Computed values

We ran r2SCAN on CoHf2V3 in R-3m, #166 and found that its D(EF) with spin-orbit interaction is 0.52 per eV per atom and its atomisation energy per atom including spin-orbit effects is 5.25 eV atom⁻¹.
We ran r2SCAN on IrLa2Pt in Amm2, #38 and found that its D(EF) with spin-orbit interaction is 0.52 per eV per atom and its atomisation energy per atom including spin-orbit effects is 5.79 eV atom⁻¹.
When AuTe3TlU in P21/m, #11 is calculated with r2SCAN+rVV10, the D(EF) with spin-orbit interaction is 0.55 per eV per atom.
We ran r2SCAN on Nb2Ta3V in C2/m, #12 and found that its D(EF) with spin-orbit interaction is 1.15 per eV per atom and its atomisation energy per atom including spin-orbit effects is 6.64 eV atom⁻¹.
When Ge4IrNi15 in P4/mmm, #123 is calculated with r2SCAN, the D(EF) with spin-orbit interaction is 0.76 per eV per atom.
When AuInLa2 in P4/mmm, #123 is calculated with r2SCAN, the D(EF) with spin-orbit interaction is 0.77 per eV per atom.
When HfPd2Ti3 in P4mm, #99 is calculated with r2SCAN, the D(EF) with spin-orbit interaction is 0.62 per eV per atom.
We ran r2SCAN on GeIr5Sc2Si2 in P4/mbm, #127 and found that its D(EF) with spin-orbit interaction is 0.29 per eV per atom.
When Mg2Pd6Te in P-62m, #189 is calculated with r2SCAN, the D(EF) with spin-orbit interaction is 0.28 per eV per atom.
When GaKSnTe3 in Cmcm, #63 is calculated with r2SCAN+rVV10, the D(EF) with spin-orbit interaction is 0.06 per eV per atom.
When Cs2O8Pt3 in C2/m, #12 is calculated with r2SCAN, the D(EF) with spin-orbit interaction is 0.09 per eV per atom.
When GaPd2Sb in P21/c, #14 is calculated with r2SCAN, the D(EF) with spin-orbit interaction is 0.29 per eV per atom.
We ran r2SCAN on Hf2TaCo2 in Immm and found that its D(EF) with spin-orbit interaction is 0.82 per eV per atom and its atomisation energy per atom including spin-orbit effects is 5.95 eV atom⁻¹.
When NaYbSe2 in P63/mmc is calculated with r2SCAN+rVV10, the D(EF) with spin-orbit interaction is 0.75 per eV per atom.
When HfIr3Sc2 in P4/mmm, #123 is calculated with r2SCAN, the D(EF) with spin-orbit interaction is 0.32 per eV per atom and the atomisation energy per atom including spin-orbit effects is 6.60 eV atom⁻¹.
When Ca2IrSb2 in C2/m, #12 is calculated with r2SCAN+rVV10, the D(EF) with spin-orbit interaction is 0.46 per eV per atom.